Calculated properties

HISS run on wurtzite beryllium monoxide finished: band gap calculated with HISS = 10.80 eV, offset of the lowest direct gap above the band gap calculated with HISS = 0.00 eV [experimental value: band gap 10.4 eV]